First-principles data

Ba2NiPtO6 (P-3m1, no. 164) / r2SCAN+U / unit cell volume: 143.0 Å³ / number of formula units Z: 1 / volume per atom: 14.30 Å³
PtCuAl3 (P3m1, no. 156) / EAM (force field) (remark: doubtful: it relaxed to a cell whose proportions differ from the given one's by over 8%) / unit cell volume (Z = 1): 78.94 Å³ / volume per atom: 15.79 Å³
BaZnOSe (Cmcm, no. 63) / HSE06 / unit cell volume (16 atoms): 336.0 Å³ / volume per atom: 21.00 Å³
ScZnNiIn (F-43m, no. 216) / optPBE-vdW / unit cell volume: 269.5 Å³ / number of atoms in the cell: 16
AgAl6 (C2/m, no. 12) / EAM (force field) / unit cell volume: 233.0 Å³ / number of atoms in the cell: 14
KAg2PCl6 (R3, no. 146) / r2SCAN / unit cell volume (hexagonal axes): 831.4 Å³ / number of formula units Z: 3
Pt2GeSi (P21, no. 4) / LDA / unit cell volume: 122.2 Å³ / number of formula units Z: 2 / volume per atom: 15.27 Å³
wurtzite indium monoarsenide (P63mc, no. 186) / PBE+D3(BJ) / unit cell volume: 116.0 Å³ / number of atoms in the cell: 4 / volume per atom: 29.00 Å³
Fe5Co2Ni (P4/mmm, no. 123) / PBEsol / unit cell volume: 176.5 Å³ / number of atoms in the cell: 16
Ta3Re3SiB2 (P-62m) / r2SCAN / unit cell volume (9 atoms): 120.2 Å³
H2O (dihydrogen monoxide) (I41/amd, no. 141) / SevenNet-l3i5+D3(BJ) (machine-learned potential) / unit cell volume: 147.6 Å³ / number of formula units Z: 8 / volume per atom: 6.150 Å³
NiCu2 (C2/m, no. 12) / PBE / unit cell volume (12 atoms): 138.6 Å³
Ga2AlPAs2 (P3m1, no. 156) / PET-OMAD-S (machine-learned potential) / unit cell volume (Z = 1): 131.4 Å³ / volume per atom: 21.90 Å³
Ca4AuCu (I422, no. 97) / SevenNet-0 (machine-learned potential) / unit cell volume: 351.0 Å³ / number of atoms in the cell: 12 / volume per atom: 29.25 Å³
BaCu2O2 (I41/amd, no. 141) / r2SCAN / unit cell volume (20 atoms): 329.4 Å³
Rb2Ag2PdCl6 (C2/m, no. 12) / r2SCAN+rVV10 / unit cell volume (Z = 2): 577.5 Å³
MgSc (Pm-3m, no. 221) / PET-OMAD-S (machine-learned potential) / unit cell volume (Z = 1): 45.20 Å³
NiAs-type beryllium telluride (P63/mmc, no. 194) / HSE06 / unit cell volume: 75.97 Å³ / number of formula units Z: 2
In2B2PAs3 (R3m, no. 160) / LDA / unit cell volume (hexagonal axes, Z = 3): 461.0 Å³
YFeGe (P4/nmm) / r2SCAN / unit cell volume: 115.0 Å³ / number of formula units Z: 2 / volume per atom: 19.16 Å³
GeSi5 (Pmn21, no. 31) / PET-OMAD-S (machine-learned potential) / unit cell volume (Z = 2): 244.9 Å³ / volume per atom: 20.41 Å³
Ti2WMoC4 (C2/m, no. 12) / SevenNet-l3i5 (machine-learned potential) / unit cell volume: 164.9 Å³ / number of formula units Z: 2 / volume per atom: 10.30 Å³
delafossite ScCuO2 (R-3m) / vdW-DF-cx / unit cell volume (hexagonal axes, Z = 3): 152.5 Å³
Ge (germanium) (P63/mmc, no. 194) / PET-OMAD-S (machine-learned potential) / unit cell volume (4 atoms): 73.50 Å³